crystal, symmetry, case, theory, remark, result, measured
BiAm3Sn4O14, #166, -, r2SCAN, -, minimum Sn–O interatomic distance 2.06 Å; minimum Am–O interatomic distance 2.29 Å; minimum Bi–O interatomic distance 2.31 Å, -
BiSiF7, #4, -, r2SCAN shifted to the HSE06 gap, -, static refractive index n(0) 1.55; optical dielectric constant 2.41; n(589 nm) 1.57; long-wavelength refractive-index anisotropy 0.016; birefringence (λ = 589 nm) 0.016; Abbe number 59, -
monazite-type bismuth(III) arsenate, -, "native O interstitial (O_i), in the growth regime where the defect forms most readily", r2SCAN with HSE06 band edges, further charges may be stable, "formation energy (charge +2, Fermi level at VBM) 0.63 eV; formation energy (charge +1, Fermi level at VBM) 1.77 eV; formation energy (charge 0, Fermi level at VBM) 2.73 eV; formation energy (charge -1, Fermi level at VBM) 5.15 eV; formation energy (charge -2, Fermi level at VBM) 6.93 eV", -
F-43m AlSb(110) on P42/nmc HfO2(100), -, -, r2SCAN+rVV10, -, W_sep 1.16 J/m²; shortest interatomic distance across the interface 1.76 Å; interface dipole Δ 2.51 eV, -
Rh5Ga2Ge, #55, -, r2SCAN, -, unscreened Drude ħω_p 2.54 eV; minimum Drude plasma frequency over polarization directions 2.10 eV; ħω of the lowest plasmon 20.21 eV; plasmonic quality factor −ε1/ε2 at 633 nm 0.02; αs (opaque sample) 39 %; luminous transmittance of a 10 nm thick film 16 %, -
Ruddlesden–Popper Nd2Ti2O5S2, -, Fe-on-Ti substitution (Fe_Ti), r2SCAN with HSE06 band edges, further charges may be stable, N_unpaired (q = -1) 5; N_unpaired (q = -2) 4, -
K2ZnGeO4, #82, -, SevenNet-l3i5 (machine-learned potential), -, formation enthalpy -1.71 eV atom⁻¹, -
Ni2RhSe4, #2, -, r2SCAN, -, atomic volume 17.6 Å3/atom, -
Ba2MgB6O12, #148, La-on-Ba substitution (La_Ba), HSE06, -, transition level (1+/1-) above Ev 5.47 eV; transition level (1+/1-) below Ec 1.72 eV; transition level (1-/3-) above Ev 6.21 eV; transition level (1-/3-) below Ec 0.98 eV, -
LiV4O10, #1, -, r2SCAN+U, -, atomic volume 14.0 Å3/atom, -
Al5Sb3Te3, Pmm2, -, DD-r2SCANH with spin-orbit coupling, -, DD-r2SCANH minimum direct gap minus fundamental gap 0.05 eV, -
Ge3Se2S, #38, biaxially strained by +0.8% in the (001) plane, vdW-DF-C09, -, electronic DOS in a window of about ±0.2 eV centered on the Fermi energy 0.072 states/eV per atom, -
claudetite (diarsenic trioxide), -, -, HSE06, -, formation enthalpy -1.21 eV atom⁻¹, "formation enthalpy = -156.2 kcal/mol, or -1.355 eV/atom (claudetite, single crystal, 298 K)"
Ca4CdO5, #87, -, G0W0@r2SCAN, -, one-shot GW lifetime of electrons 15 eV above the bottom of the conduction band 1.08 fs, -
BaMnSnS4, Fdd2, -, r2SCAN+rVV10, -, formation enthalpy -1.29 eV atom⁻¹, -
FeIn2Te4, I-4, -, r2SCAN+rVV10, -, hull distance 34 meV per atom; cohesive energy (E_coh) 3.19 eV atom⁻¹; density 5.65 g/cc; formation energy E_f calculated with spin–orbit coupling (SOC) -0.290 eV atom⁻¹, -
V2TaMoSi4, #25, -, HSE06, -, formation enthalpy -0.32 eV atom⁻¹, -
RaCrS2, -, "(001)-oriented film, thickness: approx. 9 Å, indexing: ordered cell, substitution: O for outermost S", r2SCAN, -, vacuum work function 1.37 eV, -
LaInGeS4, #4, small hole polaron, r2SCAN+rVV10, -, trapping energy E_trap 0.22 eV; level energy relative to the VBM (E − E_VBM) 0.89 eV; lattice deformation energy 0.67 eV; hopping activation energy Ea 0.20 eV, -
C18H10BF2N3, #2, -, r2SCAN+rVV10 shifted to the HSE06 gap, -, calculated energy difference ΔE (absorption onset minus band gap) 0.00 eV; direct absorption onset at α = 10 μm⁻¹ 2.08 eV; photovoltaic efficiency limit of a 0.5 μm film from direct optical transitions 20.9 %, -
SrPt3ZnB, P6/mmm, -, r2SCAN, -, incompressibility 151 GPa, -
ZrSiO4 (zirconium orthosilicate), #141, vacancy on the O sublattice (V_O), HSE06, further charges may be stable, transition level (2+/0) above Ev 3.35 eV; transition level (2+/0) below Ec 3.10 eV; acceptor level (0/1-) above Ev 5.90 eV; acceptor level (0/1-) below Ec 0.54 eV; double acceptor level (1-/2-) above Ev 5.99 eV; double acceptor level (1-/2-) below Ec 0.46 eV, -
MgNi4Zn8, #139, -, r2SCAN, -, ratio of the second-largest to the largest principal plasma energy 1; solar absorptance αs (flat surface) 35 %; luminous transmittance in daylight (10 nm film) 29 %; plasmonic quality factor −ε1/ε2 at 633 nm 0.13; reflectance at 633 nm 54 %; polarised reflectance contrast ΔR at 633 nm 10 points, -
wurtzite beryllia, -, beryllium divacancy (V_Be–V_Be), HSE06, v_Be–v_Be(+2) can rearrange into a lower defect; v_Be–v_Be can rearrange into a lower defect, net spin magnetic moment ms at defect charge +2 6 μB, -